First-principles data

GGA-PBE predicts that CuAl5 in P-3m1 has a cell volume V of 188.3 Å³ and a number of atoms in the cell of 12.
DFT-LDA gives Ta3W in Cmmm a cell volume V of 133.3 Å³, a number of atoms in the cell of 8 and a volume per atom of 16.66 Å³.
r2SCAN+rVV10 predicts that (SF3)(BF4) (trifluorosulfonium tetrafluoroborate) in P213 has a cell volume V (Z = 4) of 478.1 Å³.
r2SCAN meta-GGA gives Zn6Zr2Sc in P6/mmm a cell volume V of 153.4 Å³ and a number of formula units Z of 1.
r2SCAN+rVV10 gives MnBaGe3O9 in P-6c2 a cell volume V (Z = 2) of 393.1 Å³.
r2SCAN+D3(BJ) predicts that K2SeS in P63mc has a cell volume V of 247.5 Å³, a number of formula units Z of 2 and a volume per atom of 30.94 Å³.
r2SCAN meta-GGA predicts that Cd3Hg2Zn3S8 in P3m1 has a cell volume V of 373.1 Å³, a number of atoms in the cell of 16 and a volume per atom of 23.32 Å³.
r2SCAN0 predicts that Ga3LiCs2F12 in R-3m has a cell volume V (hexagonal axes) of 786.2 Å³ and a number of formula units Z of 3.